When HoRu2P2 in I4/mmm, #139 is calculated with r2SCAN, the number of electrons in occupied 5d states per Ho atom is 2.2, the Ho 5d-band center vs. E_F (occupied states) is -3.45 eV, the number of electrons in occupied 4d states per Ru atom is 7.4, the Ru 4d-band center vs. E_F (occupied states) is -3.30 eV, the number of electrons in occupied 3p states per P atom is 3.4 and the P 3p-band center vs. E_F (occupied states) is -5.61 eV.